compound  space group  case  method  surface formation energy [J/m2]
Zn$_{3}$CdSe$_{4}$  No. 5  (11$\bar{2}$) facet  r²SCAN+rVV10  0.5